{"compound": "Ti₄NbCo₃", "space_group": "Pmmm", "method": "r2SCAN", "states at the Fermi level per eV per atom of its element (Ti 3d)": 0.77, "states at the Fermi level per eV per atom of its element (Nb 4d)": 1.02, "states at the Fermi level per eV per atom of its element (Co 3d)": 0.29}
{"compound": "Sr₂Pt₃Al₈", "space_group": "P4₂/nmc", "method": "r2SCAN", "states at the Fermi level per eV per atom of its element (Sr 4d)": 0.30, "states at the Fermi level per eV per atom of its element (Pt 5d)": 0.13, "states at the Fermi level per eV per atom of its element (Al 3p)": 0.21}
{"compound": "PdAsSe", "space_group": "P2₁/c", "method": "r2SCAN", "states at the Fermi level per eV per atom of its element (Pd 4d)": 0.42, "states at the Fermi level per eV per atom of its element (As 4s)": 0.099, "states at the Fermi level per eV per atom of its element (As 4p)": 0.31, "states at the Fermi level per eV per atom of its element (Se 4p)": 0.36}
{"compound": "Er3FeSi3", "space_group": "C2/m", "method": "r2SCAN", "states at the Fermi level per eV per atom of its element (Er 5d)": 0.61, "states at the Fermi level per eV per atom of its element (Fe 3d)": 0.72, "states at the Fermi level per eV per atom of its element (Si 3p)": 0.16}
{"compound": "Ba₃AgSb₂O₉", "space_group": "P-3m1", "method": "r2SCAN", "states at the Fermi level per eV per atom of its element (Ag 4d)": 0.50, "states at the Fermi level per eV per atom of its element (Ba 5d)": 0.002, "states at the Fermi level per eV per atom of its element (Sb 5s)": 0.010, "states at the Fermi level per eV per atom of its element (Sb 5p)": 0.012, "states at the Fermi level per eV per atom of its element (O 2p)": 0.062}
{"compound": "Mg5Rh4Pt", "space_group": "P4/mmm", "method": "r2SCAN", "states at the Fermi level per eV per atom of its element (Rh 4d)": 0.55, "states at the Fermi level per eV per atom of its element (Pt 5d)": 0.18}
{"compound": "Sr2Pd3Bi", "space_group": "R-3m", "method": "r2SCAN", "states at the Fermi level per eV per atom of its element (Sr 4d)": 0.28, "states at the Fermi level per eV per atom of its element (Pd 4d)": 0.21, "states at the Fermi level per eV per atom of its element (Bi 6s)": 0.095, "states at the Fermi level per eV per atom of its element (Bi 6p)": 0.29}
{"compound": "ScZrRhPd", "space_group": "F-43m", "method": "r2SCAN", "states at the Fermi level per eV per atom of its element (Sc 3d)": 0.57, "states at the Fermi level per eV per atom of its element (Zr 4d)": 1.09, "states at the Fermi level per eV per atom of its element (Rh 4d)": 0.56, "states at the Fermi level per eV per atom of its element (Pd 4d)": 0.30}
{"compound": "Fe₂Ni₆Ga", "space_group": "C2/m", "method": "r2SCAN", "states at the Fermi level per eV per atom of its element (Fe 3d)": 0.65, "states at the Fermi level per eV per atom of its element (Ni 3d)": 0.68, "states at the Fermi level per eV per atom of its element (Ga 4s)": 0.070, "states at the Fermi level per eV per atom of its element (Ga 4p)": 0.26}
{"compound": "ThPt₂Si₂", "space_group": "P4/nmm", "method": "r2SCAN", "states at the Fermi level per eV per atom of its element (Th 6d)": 0.30, "states at the Fermi level per eV per atom of its element (Th 5f)": 0.19, "states at the Fermi level per eV per atom of its element (Pt 5d)": 0.19, "states at the Fermi level per eV per atom of its element (Si 3p)": 0.20}
{"compound": "Rh₅Zn", "space_group": "P4/mmm", "method": "r2SCAN", "states at the Fermi level per eV per atom of its element (Rh 4d)": 1.43, "states at the Fermi level per eV per atom of its element (Zn 3d)": 0.033}
{"compound": "CrN", "space_group": "Pmmn", "method": "r2SCAN", "states at the Fermi level per eV per atom of its element (Cr 3d)": 0.59, "states at the Fermi level per eV per atom of its element (N 2p)": 0.13}
{"compound": "Pd₇Pt₃", "space_group": "C2/m", "method": "r2SCAN", "states at the Fermi level per eV per atom of its element (Pd 4d)": 1.34, "states at the Fermi level per eV per atom of its element (Pt 5d)": 1.51}
{"compound": "Ce₃Ga", "space_group": "Pm-3m", "method": "r2SCAN", "states at the Fermi level per eV per atom of its element (Ce 5d)": 0.57, "states at the Fermi level per eV per atom of its element (Ce 4f)": 1.41, "states at the Fermi level per eV per atom of its element (Ga 4s)": 0.010, "states at the Fermi level per eV per atom of its element (Ga 4p)": 0.24}
{"compound": "Zr6Sn2O", "space_group": "P4/mnc", "method": "r2SCAN", "states at the Fermi level per eV per atom of its element (Zr 4d)": 0.70, "states at the Fermi level per eV per atom of its element (Sn 5s)": 0.012, "states at the Fermi level per eV per atom of its element (Sn 5p)": 0.13, "states at the Fermi level per eV per atom of its element (O 2p)": 0.069}
{"compound": "LaRh₂P₂", "space_group": "P4/nmm", "method": "r2SCAN", "states at the Fermi level per eV per atom of its element (La 5d)": 0.52, "states at the Fermi level per eV per atom of its element (La 4f)": 0.092, "states at the Fermi level per eV per atom of its element (Rh 4d)": 0.57, "states at the Fermi level per eV per atom of its element (P 3p)": 0.29}